First-principles data

crystal; symmetry; theory; band gap by HSE06 with spin-orbit coupling [eV]; inversion energy by HSE06 (negative if inverted) [eV]; topological band gap by HSE06 [eV]
Pb2Bi2Te2Se3; P-3m1; HSE06 with spin-orbit coupling; 0.40; -0.43; 0.40
CaSnGe2Se4; P-4m2; HSE06 with spin-orbit coupling; 0.11; 0.11; 0.00